Computed values

PET-OMAD-S (machine-learned potential) run on Hg3CdS2Se2 [Cmm2] finished: cell volume = 429.6 Å³, number of formula units Z = 2
r2SCAN+rVV10 run on Cs3P2I9 [P-3m1] finished: unit cell volume (Z = 1) = 559.0 Å³, volume per atom = 39.93 Å³
DFT-HSE06 run on Al5P3Sb2 [R3m] finished: conventional cell volume (hexagonal axes) = 713.9 Å³, number of formula units Z = 3
PET-OMAD-S (machine-learned potential) run on CaSb2Sn2 [P-3m1, trigonal] finished: unit cell volume = 152.8 Å³, number of formula units Z = 1
DFT-r2SCAN run on Sc2Se2Te [C2/m, monoclinic] finished: unit cell volume = 526.6 Å³, number of atoms in the cell = 20
GFN1-xTB (tight binding) run on epsilon-NTi2 [P42/mnm, tetragonal] finished: unit cell volume = 73.88 Å³, number of formula units Z = 2, volume per atom = 12.31 Å³
PET-OMat-S (machine-learned potential) run on Al4Cr3V [P4/mmm, tetragonal] finished: volume of the conventional unit cell = 112.4 Å³, number of atoms in the cell = 8, volume per atom = 14.05 Å³
r2SCAN+rVV10 run on CuGaNiSr [R3m, rhombohedral] finished: unit cell volume (hexagonal axes, 12 atoms) = 236.5 Å³
DFT-r2SCAN run on Ga2O9SbSr3 [P-3m1, trigonal] finished: unit cell volume (15 atoms) = 182.1 Å³, volume per atom = 12.14 Å³
DFT-r2SCAN run on B5C2 [C2, monoclinic] finished: unit cell volume (Z = 4) = 191.8 Å³
DFT-PBE run on As2Ca4SbY [I4/mcm, tetragonal] finished: unit cell volume = 890.9 Å³, number of formula units Z = 4, volume per atom = 27.84 Å³
PET-OMat-S (machine-learned potential) run on ClCu2I [P-4m2, tetragonal] finished: unit cell volume = 94.81 Å³, number of formula units Z = 1
Stillinger-Weber (force field) run on cubic CdTe finished: volume of the unit cell (Z = 4) = 271.8 Å³
MACE-MPA-0 (machine-learned potential) run on Cu12SnZn3 [P4/mmm, tetragonal] finished: unit cell volume = 207.4 Å³, number of formula units Z = 1
DFT-PBE run on AlCl5Cs3I [F-43m, cubic] finished: volume of the conventional unit cell (80 atoms) = 3202 Å³
PBE+U run on AgMnO4Ta [P4322, tetragonal] finished: unit-cell volume (28 atoms) = 385.3 Å³
r2SCAN+U run on Ca2O6TiV [P21/c, monoclinic] finished: volume of the conventional unit cell (Z = 2) = 219.8 Å³, volume per atom = 10.99 Å³
DFT-PBEsol run on Cu3Al [I4/mmm] finished: cell volume V (Z = 2) = 95.63 Å³, volume per atom = 11.95 Å³
GFN1-xTB (tight binding) run on w-InN finished: unit cell volume = 69.66 Å³, number of formula units Z = 2
DFT-r2SCAN run on CdGeRb2Te6Zn2 [C2/c, monoclinic] finished: unit cell volume = 3476 Å³, number of atoms in the cell = 96
PET-OMAD-S (machine-learned potential) run on ClI5SnZr [P1, triclinic] finished: unit cell volume = 298.8 Å³, number of formula units Z = 1, volume per atom = 37.35 Å³
vdW-DF-cx run on Se4W3 [P63/m, hexagonal] finished: unit cell volume (14 atoms) = 287.1 Å³, volume per atom = 20.51 Å³
PET-OMAD-S (machine-learned potential) run on Ag6CTe [P-6m2] finished: unit-cell volume (Z = 1) = 147.9 Å³
vdW-DF-cx run on ordered In0.5Ga0.5Se [P4/mmm, tetragonal] finished: unit-cell volume = 91.11 Å³, number of atoms in the cell = 4